Computed values

Cs$_2$RbNiBr$_6$ in No. 164 was studied in r²SCAN+U+rVV10, where its electric field gradient (EFG) V$_{zz}$ at cesium nuclei equals 6.27 ×10²¹ V/m², its η of the EFG at Cs equals 0.00, its magnitude of the Cs quadrupole coupling constant equals 0.520 MHz, its highest-frequency Cs NQR line equals 0.111 MHz, its electric field gradient (EFG) V$_{zz}$ at rubidium nuclei equals -6.51 ×10²¹ V/m² and its η of the EFG at Rb equals 0.00. Within HISS, TiMoVO$_6$(100) surface in No. 102 (7.0 Å thin film) is found to have a net spin moment of 0.3 μB/atom. Within r²SCAN+rVV10, tetragonal HfO$_2$(001) covered by orthorhombic BiVO$_4$(010) is found to have a work of separation W$_{sep}$ of 2.00 J m⁻², a shortest nearest-neighbor distance across the interface of 2.25 angstrom and an interface dipole potential of -0.468 eV. Within r²SCAN and r²SCAN+rVV10, Tl2CdSnTe4 in I-42m is found to have a high-frequency relative permittivity of 11.7, an ionic permittivity of 16.6, a n of 3.42, a n$_{max}$ − n$_{min}$ of 0.168, a sub-gap reflectivity R of 0.300 and an electronic polarizability α$_e$ of 48.7 Å³ per formula unit.